{"compound": "TiMg7H16", "space_group": "Fm-3m", "method": "DFT (r2SCAN)", "shear modulus [GPa]": 34.6, "Young's modulus [GPa]": 88.8, "Poisson ratio": 0.28, "density [g/cm³]": 1.90, "hydrostatic bulk modulus [GPa]": 68.5, "universal anisotropy index": 3.4}
{"compound": "In2PtCa8", "space_group": "C2/m", "method": "DFT (r2SCAN)", "shear modulus [GPa]": 15.8, "Young's modulus [GPa]": 40.2, "Poisson ratio": 0.27, "density [g/cm³]": 3.57, "hydrostatic bulk modulus [GPa]": 29.0, "universal anisotropy index": 0.67}
{"compound": "Ni3Ce4N7", "space_group": "Immm", "method": "r²SCAN+rVV10", "shear modulus [GPa]": 103, "Young's modulus [GPa]": 265}
{"compound": "Ti4C2O", "space_group": "C2/m", "method": "DFT (r2SCAN)", "shear modulus [GPa]": 120, "Young's modulus [GPa]": 299}
{"compound": "Ag4Ca4Ba3", "space_group": "Immm", "method": "DFT (r2SCAN)", "shear modulus [GPa]": 8.0, "Young's modulus [GPa]": 21.5, "Poisson ratio": 0.34, "density [g/cm³]": 4.25, "hydrostatic bulk modulus [GPa]": 22.9, "universal anisotropy index": 0.81}
{"compound": "Au2AgMg8", "space_group": "Immm", "method": "DFT (r2SCAN)", "shear modulus [GPa]": 17.5, "Young's modulus [GPa]": 47.9, "Poisson ratio": 0.37, "density [g/cm³]": 5.36, "hydrostatic bulk modulus [GPa]": 60.0, "universal anisotropy index": 31}
{"compound": "DyAgTl2", "space_group": "I4/mmm", "method": "DFT (r2SCAN)", "shear modulus [GPa]": 27, "Young's modulus [GPa]": 71}
{"compound": "W5Si", "space_group": "P4/nmm", "method": "DFT (r2SCAN)", "shear modulus [GPa]": 169.3, "Young's modulus [GPa]": 428}
{"compound": "Bi5Te6", "space_group": "Cm", "method": "r²SCAN+rVV10", "shear modulus [GPa]": 6, "Young's modulus [GPa]": 15}
{"compound": "Al4RuLaSi2", "space_group": "P4/mmm", "method": "DFT (r2SCAN)", "shear modulus [GPa]": 58.5, "Young's modulus [GPa]": 148, "Poisson ratio": 0.26, "density [g/cm³]": 4.60, "hydrostatic bulk modulus [GPa]": 104, "universal anisotropy index": 0.03}
{"compound": "W4TiZr", "space_group": "F-43m", "method": "DFT (r2SCAN)", "shear modulus [GPa]": 94, "Young's modulus [GPa]": 247}
{"compound": "Mn2LaGeN", "space_group": "Cmcm", "method": "r²SCAN+rVV10", "shear modulus [GPa]": 69, "Young's modulus [GPa]": 168}
{"compound": "Sc6Ni16Ga7", "space_group": "Fm-3m", "method": "DFT (r2SCAN)", "shear modulus [GPa]": 67.2, "Young's modulus [GPa]": 175, "Poisson ratio": 0.30, "density [g/cm³]": 7.22, "hydrostatic bulk modulus [GPa]": 146, "universal anisotropy index": 0.00}
{"compound": "NiCo6Ti5", "space_group": "Immm", "method": "DFT (r2SCAN)", "shear modulus [GPa]": 85.9, "Young's modulus [GPa]": 219, "Poisson ratio": 0.27, "density [g/cm³]": 7.04, "hydrostatic bulk modulus [GPa]": 161, "universal anisotropy index": 0.21}
{"compound": "BiGa2Au3", "space_group": "Pmmn", "method": "DFT (r2SCAN)", "shear modulus [GPa]": 25.2, "Young's modulus [GPa]": 68.7, "Poisson ratio": 0.36, "density [g/cm³]": 12.5, "hydrostatic bulk modulus [GPa]": 78.5, "universal anisotropy index": 1.3}
{"compound": "rock-salt scandium phosphide", "method": "DFT (r2SCAN)", "shear modulus [GPa]": 70, "Young's modulus [GPa]": 171}
{"compound": "Fe2Na3SbO6", "space_group": "C2/m", "method": "r²SCAN+U", "shear modulus [GPa]": 38.5, "Young's modulus [GPa]": 103, "Poisson ratio": 0.34, "density [g/cm³]": 4.84, "hydrostatic bulk modulus [GPa]": 105, "universal anisotropy index": 6.0}
{"compound": "Zr2HfSrN4", "space_group": "R3m", "method": "DFT (r2SCAN)", "shear modulus [GPa]": 143, "Young's modulus [GPa]": 350, "Poisson ratio": 0.22, "density [g/cm³]": 8.00, "hydrostatic bulk modulus [GPa]": 208, "universal anisotropy index": 0.07}
{"compound": "CoMnScSi2", "space_group": "I-4m2", "method": "DFT (r2SCAN)", "shear modulus [GPa]": 77.9, "Young's modulus [GPa]": 197, "Poisson ratio": 0.27, "density [g/cm³]": 5.01, "hydrostatic bulk modulus [GPa]": 141, "universal anisotropy index": 0.09}
{"compound": "yttrium orthoferrite", "space_group": "P6_3/mmc", "method": "r²SCAN+U", "shear modulus [GPa]": 73.4, "Young's modulus [GPa]": 193, "Poisson ratio": 0.32, "density [g/cm³]": 5.07, "hydrostatic bulk modulus [GPa]": 175, "universal anisotropy index": 0.35, "expt.": "YFeO3 (perovskite, Pnma): density = 5.667 g/cm³ (from unit-cell volume)"}
{"compound": "MnCr3Hf2", "space_group": "C2/m", "method": "DFT (r2SCAN)", "shear modulus [GPa]": 74.1, "Young's modulus [GPa]": 178, "Poisson ratio": 0.20, "density [g/cm³]": 9.85, "hydrostatic bulk modulus [GPa]": 99.1, "universal anisotropy index": 0.14}
{"compound": "Sc3O3N", "space_group": "P21/m", "method": "DFT (r2SCAN)", "shear modulus [GPa]": 105, "Young's modulus [GPa]": 266, "Poisson ratio": 0.26, "density [g/cm³]": 4.07, "hydrostatic bulk modulus [GPa]": 187, "universal anisotropy index": 0.49}
{"compound": "WMn3O6", "space_group": "R-3", "method": "r²SCAN+U", "shear modulus [GPa]": 49.5, "Young's modulus [GPa]": 133, "Poisson ratio": 0.34, "density [g/cm³]": 6.18, "hydrostatic bulk modulus [GPa]": 136, "universal anisotropy index": 0.51}
{"compound": "potassium tetrafluorocobaltate(II)", "space_group": "C2/m", "method": "r²SCAN+U", "shear modulus [GPa]": 24.1, "Young's modulus [GPa]": 62.8, "Poisson ratio": 0.30, "density [g/cm³]": 3.29, "hydrostatic bulk modulus [GPa]": 53.2, "universal anisotropy index": 0.52, "expt.": "K2CoF4 (I4/mmm): density = 3.22 g/cm³"}